DFT results

Task: estimate the r2SCAN+rVV10 with HSE06 band edges result for LaSb(100) (Fm-3m) on an InGaO3(10-12) (P6_3/mmc) substrate (remark: this method failed a lab check: a barrier's change between two metals on one substrate).
Answer: n-type barrier height -0.29 eV and p-type barrier height 3.59 eV

Q: What does r²SCAN give for Cu3VSe2S2 [Cmm2]?
A: The nearest-neighbour bond length d(V–S) is 2.21 Å, the nearest-neighbour bond length d(Cu–S) is 2.27 Å and the nearest-neighbour bond length d(V–Se) is 2.34 Å.

Task: estimate the HSE06+SOC result for InSiTe3 [C2/m].
Answer: undoped Seebeck coefficient at 600 K 49 uV/K and undoped Seebeck coefficient at 900 K -70 uV/K

Q: What does r2SCAN with HSE06 band edges give for a Sm substitutional on Sb in BaSb2B2O7 [R32]?
A: The 0–0 transition energy for electron capture starting from charge state +1 is 3.02 eV, the reorganisation energy λ for electron capture by a centre of charge +1 is 1.30 eV, the average vibrational quantum for electron capture by a centre of charge +1 is 81 meV, the classical ΔE_b for nonradiative electron capture at charge +1 is 0.57 eV, the PL peak position for radiative electron capture by the +1 charge state is 1.72 eV and the PL FWHM (300 K, electron capture, initial charge +1) is 0.80 eV.

Task: estimate the r2SCAN and r2SCAN+rVV10 result for BiAsN [Cm].
Answer: wavenumber of the highest-lying longitudinal polar phonon 2385 cm⁻¹

Task: estimate the r²SCAN result for Y12Fe6Sn [Im-3].
Answer: yttrium 4d density of states at the Fermi energy per eV per yttrium atom 0.84, iron 3d density of states at the Fermi energy per eV per iron atom 0.65, tin 5s density of states at the Fermi energy per eV per tin atom 0.015 and tin 5p density of states at the Fermi energy per eV per tin atom 0.30

Task: estimate the r2SCAN+rVV10 with the gap of HSE06, with independent particles result for HgZnSeS [R3m] (gap: HSE06, wavelength: 2000, height: 310).
Answer: n_max at 2000 nm 2.76

Q: What does r²SCAN give for La2Mg3Ru2 [C2/m]?
A: The spectral reflectance R(λ) at 450 nm is 57 %, the spectral reflectance R(λ) at 550 nm is 58 %, the spectral reflectance R(λ) at 633 nm is 58 % and the spectral reflectance R(λ) at 650 nm is 59 %.

Q: What does r²SCAN give for Ca2Cu(Te2O4F2)(TeO3)2 [P-1]?
A: The magnetic moment is 0.00 μ_B/atom.

Task: estimate the r²SCAN result for Ti3Ni2Ga3 [P-62m].
Answer: formation energy from the elements -0.51 eV/atom

Task: estimate the r²SCAN result for Cu2InBSe4 [I-4] (at 600 K).
Answer: phonon frequency at which cumulative κ_lat reaches 50% of the total 33 cm⁻¹ and phonon frequency at which cumulative κ_lat reaches 90% of the total 69 cm⁻¹

Task: estimate the r²SCAN result for Sm(SO4)(OH) [P2_1/c].
Answer: electronic dielectric constant 3.07, ionic dielectric constant ε_ion 6.22, index of refraction (n) 1.75, optical anisotropy Δn 0.018, R (below E_g) 0.075 and electronic polarizability 8.67 Å³ per formula unit

Q: What does r²SCAN give for Ag2TiTeO6 [R3]?
A: The refractive index for light polarized perpendicular to the c axis is 2.305 and the refractive index for polarisation parallel to the c-axis is 2.175.

Task: estimate the HSE result for SrCaV(PO4)2 [P-1].
Answer: calculated VBM–CBM gap 3.96 eV

Q: What does r2SCAN+rVV10 give for Tl2Ti4O9 [P-1]?
A: The G-modulus is 35 GPa and the Young's modulus of elasticity is 90 GPa.

Q: What does r²SCAN give for Y2AuZn7 [P-4m2]?
A: The incompressibility is 90 GPa.

Q: What does HSE give for CaZrGeO5 [P-1]?
A: The calculated VBM–CBM gap is 5.71 eV.

Task: estimate the r2SCAN with HSE06 band edges result for La_Ba in β-Ba2TiO4 (site 4e at 0.03 -0.0 0.3).
Answer: (+/0) level relative to the valence band maximum 4.57 eV and (+/0) level's depth below the conduction band minimum 1.17 eV

Q: What does r²SCAN give for ZnIn2Sn [P4/mmm]?
A: The worst-axis ρ_0λ is 8.00 ×10⁻¹⁶ Ω m².

Q: What does r2SCAN+SOC give for n-type carriers in SrAl2Si2 [P-3m1] (remark: The undoped crystal's own electrons and holes change the coefficient by 10 μV/K or more up to 10²⁰ per cm³ at 300 K, up to 10²⁰ at 600 K and up to 10²⁰ at 900 K, and the second set's often at heavier doping and lower temperature too. Those values hang on the overlap, and on giving electrons and holes the same relaxation time. r2SCAN can close a real gap. HSE06 gives these bands no gap)?
A: The thermoelectric power (TEP) at 600 K with doping of 1e+18 per cubic centimetre is -51 uV/K, the thermoelectric power (TEP) at 600 K with doping of 1e+19 per cubic centimetre is -53 uV/K, the thermoelectric power (TEP) at 600 K with doping of 1e+20 per cubic centimetre is -62 uV/K and the thermoelectric power (TEP) at 600 K with doping of 1e+21 per cubic centimetre is -54 uV/K.

Q: What does r²SCAN give for Hf3Ti3BeGe2 [P-62m]?
A: The magnetic moment is 0.00 μ_B/atom.

Task: estimate the r2SCAN+rVV10 result for InNbO3 (10-10) [R3m].
Answer: surface energy per unit area 0.57 J m-2

Q: What does HSE give for Ag2CuAlO4 [P2/m]?
A: The electronic dielectric constant is 7.51, the index of refraction (n) is 2.74, the optical anisotropy Δn is 0.321, the R (below E_g) is 0.217 and the electronic polarizability is 14.8 Å³ per formula unit.

Q: What does HSE06+SOC give for n-type carriers in Sr2GeTe2S2 [P2_1/m]?
A: The peak τ-scaled power factor σS²/τ at room temperature under the constraint abs(S) ≥ 100 μV K⁻¹ is 5.0 ×10¹⁰ W/(m K² s), the peak τ-scaled power factor σS²/τ at 600 K under the constraint abs(S) ≥ 100 μV K⁻¹ is 14 ×10¹⁰ W/(m K² s) and the peak τ-scaled power factor σS²/τ at 900 K under the constraint abs(S) ≥ 100 μV K⁻¹ is 31 ×10¹⁰ W/(m K² s).

Q: What does BEEF-vdW give for Mn2NiPd [P4/mmm]?
A: The magnetic moment is 2.17 μ_B/atom.

Task: estimate the r2SCAN with HSE06 band edges result for V_Cd in MgCd3O4 [Pmmm] (site 1c at 0 0 0.5, in the growth that favours it most) (remark: further charges may be stable).
Answer: formation energy with the Fermi level at midgap 2.09 eV

Q: What does r2SCAN with HSE06 band edges give for V_S in CaAg2SiS4 [I222] (in the growth that favours it most) (remark: further charges may be stable; The perfect crystal gains by a distortion that a defect or a carrier set off in another calculation, so it is probably unstable at 0 K, and these numbers are for the undistorted form)?
A: The formation energy with the Fermi level at midgap is 1.46 eV.

Q: What does r2SCAN+rVV10 shifted to the HSE06 gap give for Ca2MnSe3 [Cmcm]?
A: The calculated energy difference ΔE (absorption onset minus band gap) is 0.51 eV, the photon energy hν at the 10 per micron onset of direct absorption is 3.32 eV, the coefficient of direct absorption for 589 nm light is 0.00 per μm and the photovoltaic efficiency limit of a 0.5 μm film from direct optical transitions is 2.7 %.

Q: What does r2SCAN+rVV10 with HSE06 band edges give for R-3m NaTmS2(10-14) on P42/mnm SnO2(100) (remark: 4f levels left out)?
A: The VBO (film relative to the substrate) is 2.53 eV and the CBO (film relative to the substrate) is 2.85 eV.

Q: What does r2SCAN+rVV10 shifted to the HSE06 gap give for Cs2LiVS4 [Fddd]?
A: The refractive index along the a axis at 589 nm is 2.31, the refractive index at 589 nm for light polarized along b is 2.22 and the real part of the refractive index for E ∥ c at 589 nm is 2.21.

Task: estimate the GGA-PBEsol result for Mn2PdNiSb2 [R3m] (+1% biaxial strain in the (0001) plane).
Answer: magnetic moment 1.33 μ_B/atom

Q: What does r2SCAN+rVV10 give for C14H11NO2S [P-1]?
A: The hole effective mass at 23° from the a axis is 2.4 m_0, the hole mass 18° off [1−10] is 23 m_0 and the hole effective mass at 4° from the normal to the ab plane is 31 m_0.